First-principles data

Within r²SCAN, ZrTaPd10 (C2/m) is found to have a conventional cell volume of 370.2 Å³ and a number of formula units Z of 2.